Nb4Rh3Ir [Pmmm] by DFT-r2SCAN -> C11 402 GPa, C12 181 GPa, C13 138 GPa, C22 409 GPa, C23 181 GPa, C33 399 GPa
orthorhombic Sc4AuGa3 [Pmm2, #25] by DFT-r2SCAN -> C44 62.9 GPa, C55 36.1 GPa, C66 90.8 GPa
tetragonal InGeMoO6 [P4_2nm, #102] by r2SCAN+U and HSE06 -> C11 307 GPa, C12 195 GPa, C13 167 GPa, C33 429 GPa, C44 102 GPa, C66 206 GPa
trigonal Ta3MoCr8 [P3m1, #156] by DFT-r2SCAN -> C11 376 GPa, C12 209 GPa, C13 200 GPa, C33 393 GPa, C44 73.9 GPa, C14 2.1 GPa
trigonal SrCaSi4 [P-3m1, #164] by DFT-r2SCAN -> C11 143 GPa, C12 52.3 GPa, C13 32.5 GPa, C33 75.5 GPa, C44 44.9 GPa, C14 -21.8 GPa
orthorhombic Cu4Au3Al [Immm, #71] by DFT-r2SCAN -> C11 175 GPa, C12 139 GPa, C13 145 GPa, C22 205 GPa, C23 133 GPa, C33 196 GPa
monoclinic CuInZrSe3 [P2_1/m, #11] by DFT-r2SCAN -> C44 22.4 GPa, C55 21.2 GPa, C66 24.2 GPa, C15 2.9 GPa, C25 2.7 GPa, C35 12.1 GPa
monoclinic Rb3InS3 [C2/m, #12] by r2SCAN+rVV10 -> C46 2.8 GPa
orthorhombic Sr2Ru2Rh3B4 [Fmmm, #69] by DFT-r2SCAN -> C11 303 GPa, C12 89.0 GPa, C13 78.6 GPa, C22 221 GPa, C23 98.3 GPa, C33 330 GPa
tetragonal MgZnS2 [I-42d, #122] by DFT-r2SCAN -> C11 90.1 GPa, C12 57.5 GPa, C13 58.6 GPa, C33 87.3 GPa, C44 39.2 GPa, C66 36.7 GPa
CaFe4Sb12 [Im-3] by DFT-r2SCAN -> C11 173 GPa, C12 23.3 GPa, C44 43.9 GPa
monoclinic AsP3 [Cm, #8] by r2SCAN+rVV10 -> C46 -27.6 GPa